Computed values

At the DFT-r2SCAN level, Ti<sub>2</sub>Ni<sub>2</sub>GaBi (I-42d, no. 122) shows a vibrational free energy (50 K) of 35 meV/atom, a vibrational free energy (100 K) of 33 meV/atom, a vibrational free energy (200 K) of 17 meV/atom, a vibrational free energy (298 K) of -9 meV/atom, a vibrational free energy (600 K) of -130 meV/atom and a vibrational free energy (1000 K) of -351 meV/atom.
At the r²SCAN with HSE06 band edges level, interstitial Zn in smithsonite (ZnCO3) (R-3c) (in the growth that favours it most) (remark: further charges may be stable) shows a formation energy with Fermi level at valence band top (charge +2) of -1.78 eV and a formation energy with Fermi level at valence band top (charge 0) of 5.20 eV.
At the DFT-r2SCAN level, MnCoB<sub>2</sub> (P-1, no. 2) shows a density of 7.02 g/cm³, an energy above competing phases of 40 meV/atom, a cohesive energy of 5.42 eV/atom and a states at Fermi level of 0.36 per eV per atom.
At the DFT-r2SCAN level, ZrNi<sub>4</sub>Zn (F-43m, no. 216) shows a density of 8.61 g/cm³, an energy above competing phases of -24 meV/atom, a cohesive energy of 4.68 eV/atom and a states at Fermi level of 0.55 per eV per atom.
At the r²SCAN+rVV10 with HSE06 band edges level, TiS<sub>3</sub>(001) (P2<sub>1</sub>/m) with a GeTe(11-20) (R3m) overlayer shows a valence offset (film less substrate) of 0.79 eV and a conduction offset (film less substrate) of 0.41 eV.
At the r²SCAN+rVV10 level, BaCa<sub>2</sub>BiAs (P4mm, no. 99) shows a field gradient Vzz (As) of 5.11 ×10²¹ V/m², a field gradient's asymmetry (As) of 0.00, a quadrupole coupling size (As) of 38.4 MHz and a highest NQR line (As) of 19.2 MHz.
At the mBJ level, cesium iodate (CsIO<sub>3</sub>) (R3m, no. 160) shows a mean electron mass of 0.65 m_e.
According to DFT-r2SCAN, FrNpF<sub>6</sub> (R-3, no. 148) has a nearest neighbours (Np–F) of 2.07 Å and a nearest neighbours (Fr–F) of 3.18 Å.
At the r²SCAN+U+rVV10 level, KAgCrBr<sub>6</sub> (P312, no. 149) shows a field gradient Vzz (K) of -0.72 ×10²¹ V/m², a field gradient's asymmetry (K) of 0.00, a quadrupole coupling size (K) of 1.05 MHz, a highest NQR line (K) of 0.523 MHz, a field gradient Vzz (Ag) of 0.00 ×10²¹ V/m² and a field gradient Vzz (Cr) of 0.02 ×10²¹ V/m².
According to r²SCAN+rVV10, BaSn<sub>2</sub>Bi (Cm, no. 8) has a ratio of the second-greatest to the greatest of the three principal plasma energies of 0.71, a share of sunlight that a flat surface absorbs of 34 %, a transmittance of daylight through a film 10 nm thick of 24 %, a plasmonic quality −ε1/ε2 at 633 nm of 0.42, a reflectance at 633 nm of 63 % and a contrast of the reflectance between polarisations at 633 nm of 20 points.
According to DFT-r2SCAN, Mg<sub>4</sub>NbRh<sub>5</sub> (P4/m, no. 83) has a volume of 15.0 Å³/atom.
According to DFT-HSE06, Au<sub>Ag</sub> (4-fold site) in Sr<sub>2</sub>Ag<sub>3</sub>ZnAl<sub>4</sub> (C222, no. 21) (1/9 substitution) has a density of states within about 0.4 eV of the Fermi level of 0.384 states/eV per atom.